Calculated properties

We ran r²SCAN on Cu₃TeS₃Cl (space group R3m, No. 160) and found that its distance to the convex hull is 27 meV per atom, its cohesion energy is 3.32 eV per atom, its ρ is 4.67 g/cm³ and its energy of formation including the spin-orbit interaction is -0.307 eV per atom.